| formula | space group | functional | result |
|---|---|---|---|
| monoclinic NpCrNa2O6 | P2_1/c | r2SCAN | μ0M 0.30 T; spin polarization at the Fermi level 100 % |
| MnPd9Pt2 | P4/mmm | r2SCAN | μ0M 0.50 T; spin polarization at the Fermi level -34 % |
| tetragonal Ga5CrY | P4/mmm | r2SCAN | μ0M 0.26 T; spin polarization at the Fermi level -17 % |
| monoclinic K4CoP2O8 | C2/m | r2SCAN+U | μ0M 0.16 T |
| Cu2NpRuO8 | Cmmm | r2SCAN+U | μ0M 0.087 T |
| Rb2CePuSe4 | P2/m | r2SCAN+rVV10 | μ0M 0.27 T |
| triclinic C12H38CuO14S8 | P-1 | r2SCAN+rVV10 | μ0M 0.017 T |
| monoclinic PaBaRb2S4 | P2/m | r2SCAN+rVV10 | μ0M 0.047 T |
| K2CrNpTe4 | P2/m | r2SCAN+rVV10 | μ0M 0.31 T; spin polarization at the Fermi level 100 % |
| Ag3HfBr2F6 | C2/m | r2SCAN | μ0M 0.050 T; spin polarization at the Fermi level -61 % |
| rhombohedral CuSrF6 | R-3m | r2SCAN | μ0M 0.12 T; spin polarization at the Fermi level 100 % |
| Ni3PtN | Pm-3m | r2SCAN | μ0M 0.34 T; spin polarization at the Fermi level -48 % |
| tetragonal In6La11Si4 | I4/mmm | r2SCAN | μ0M 0.022 T; spin polarization at the Fermi level -23 % |
| hexagonal AlRu3Sc2 | P6_3/mmc | r2SCAN | μ0M 0.23 T; spin polarization at the Fermi level 10 % |
| orthorhombic V2CuSrO7 | Pnma | r2SCAN | μ0M 0.080 T |
| monoclinic PuCdF5 | C2/c | r2SCAN+U | μ0M 0.46 T |